HSE06 predicts that MnPo (F-43m) has a computed least direct gap of 2.18 eV.
r²SCAN+U predicts that Cu3B6O12·H2O (Fdd2) has an electrons per atom (filled shells, Cu 3d) of 9.2, a band centre from the valence band top (filled shells, Cu 3d) of -3.33 eV, an electrons per atom (filled shells, H 1s) of 0.4, a band centre from the valence band top (filled shells, H 1s) of -7.77 eV, an electrons per atom (filled shells, B 2p) of 1.1 and a band centre from the valence band top (filled shells, B 2p) of -5.85 eV.
r²SCAN with HSE06 band edges gives an oxygen vacancy defect in paracelsian-type SrGa2Si2O8 (4e site at (0.01, 0.07, 0.31), most favorable growth conditions for the defect) (remark: further charges may be stable) a formation energy with Fermi level at valence band top (charge +2) of -3.96 eV, a formation energy with Fermi level at valence band top (charge +1) of -0.47 eV and a formation energy with Fermi level at valence band top (charge 0) of 1.41 eV.
r2SCAN gives GeSiS4 (I-4) (at 300 K) a lattice thermal conductivity of 9.4 W/(m K), an isotopically pure lattice thermal conductivity of 9.6 W/(m K), a lattice thermal conductivity in 100 nm grains of 5.6 W/(m K), a lattice thermal diffusivity of 6.2 mm²/s, an isochoric heat capacity of 1.51 MJ/(m³ K) and a heat capacity weighted anharmonic linewidth percent of frequency of 0.69.
r²SCAN+rVV10 shifted to the HSE06 gap gives Cu2O(SeO3)2 (Pba2) a refractive index at long wavelengths of 2.58, an electronic permittivity of 6.64, a refractive index at 589 nm of 2.91, a birefringence at long wavelengths of 0.484, a birefringence at 589 nm of 0.538 and an onset of direct absorption at 1 per μm of 1.64 eV.
HSE06 predicts that Mg2InN (Cmcm) has a computed band gap of 0.00 eV.
r²SCAN+rVV10 gives an Ag(111) coating on Al-terminated 312 MAX-type Ti3AlC2(0001) a work of separation of 2.39 J/m², a work of adhesion (at most twice the metal's surface energy) of 2.39 J/m², a contact angle of 22 degrees and a spacing of 2.19 Å.
r2SCAN predicts that spinel Lu2CdS4(111) (terminated by half a layer of Lu over Cd) has a surface energy of 0.86 J/m2.
r²SCAN shifted to the HSE06 gap+SOC predicts that YBiO2S (P2_1/m) has an onset of direct absorption at 1 per μm of 3.09 eV, a computed onset above band gap of 0.37 eV, an onset of direct absorption at 10 per μm of 3.39 eV, a direct absorption at 589 nm of 0.00 per μm and an efficiency of an ideal solar cell 0.5 μm thick by direct absorption of 3.0 %.
PBEsol gives NaSc2Ti2VN6 (P-3m1) a density of 4.64 g/cm³, an energy above competing phases of 27 meV/atom and a states at Fermi level of 0.12 per eV per atom.
r²SCAN+rVV10 gives the rubidium copper chloride Rb2CuCl4 (Cmce) an energy above hull of 0.0 meV/atom, a cohesive energy of 3.27 eV/atom and a density of 3.24 g/cm³.
r2SCAN predicts that Rh2Pd (P-3m1) has a resistivity times mean free path along worst axis of 5.00 ×10⁻¹⁶ Ω m².
r²SCAN+rVV10 predicts that AuAsO2 (C2) (at 300 K) has a frequency below which heat is carried (50%) of 36 cm-1 and a frequency below which heat is carried (90%) of 146 cm-1.
r²SCAN+rVV10 shifted to the HSE06 gap gives GaAtBr (P1) a computed onset above band gap of 0.13 eV, an onset of direct absorption at 10 per μm of 2.96 eV, a direct absorption at 589 nm of 0.00 per μm and an efficiency of an ideal solar cell 0.5 μm thick by direct absorption of 11.8 %.
r²SCAN with HSE06 band edges gives a bromine vacancy defect in Ba2(BO3)Br (P-3m1) a unpaired electrons (charge +1) of 0.00, a unpaired electrons (charge 0) of 1 and a unpaired electrons (charge -1) of 0.00.
r2SCAN gives the strontium calcium tantalum oxide Sr3CaTa2O9 (P-3m1) a formation energy of -3.29 eV/atom.
rVV10 predicts that the vanadium telluride VTe2 (P-3m1) (shear strain of +1.2% between the [1-100] and [0001] directions) has a magnetic moment of 0.39 μB/atom.
HSE06 gives the lithium nickel cobalt fluoride LiNiCo2F8 (Cmmm) a sizes of the largest moments within atomic spheres (Co) of 2.94 μB, a sizes of the largest moments within atomic spheres (Ni) of 1.75 μB and a sizes of the largest moments within atomic spheres (F) of 0.13 μB.
HSE06 predicts that Ta3Ir2PtAl2Sb (I-4m2) has a computed band gap of 0.80 eV.
r2SCAN gives V6NiAu intermetallic (Pm-3) a largest spin moment within a sphere of 0.78 μB.
PBE0 predicts that the magnesium zirconium oxide Mg2Zr3O8 (C2/m) has a computed smallest direct gap of 6.462 eV.
r2SCAN gives LiTiPdGa intermetallic (F-43m) a bulk modulus of 128 GPa.
r²SCAN+SOC predicts that hole carriers in silver iridium sulfide AgIrS2 (P2_1/m) (remark: The undoped crystal's own electrons and holes change the coefficient by 10 μV/K or more up to 10¹⁸ per cm³ at 900 K, and the second set's often at heavier doping and lower temperature too. Those values hang on the gap, and on giving electrons and holes the same relaxation time. r2SCAN usually makes a gap too narrow. HSE06 gives these bands a gap of 1.82 eV) has a Seebeck coefficient at 300 K (doping 1e+18 per cm³) of 638 μV/K, a Seebeck coefficient at 300 K (doping 1e+19 per cm³) of 440 μV/K, a Seebeck coefficient at 300 K (doping 1e+20 per cm³) of 244 μV/K and a Seebeck coefficient at 300 K (doping 1e+21 per cm³) of 68 μV/K.
r2SCAN gives SrGaO2Cl (C2/m) an energy above hull of 24 meV/atom, a cohesive energy of 4.88 eV/atom and a density of 4.19 g/cm³.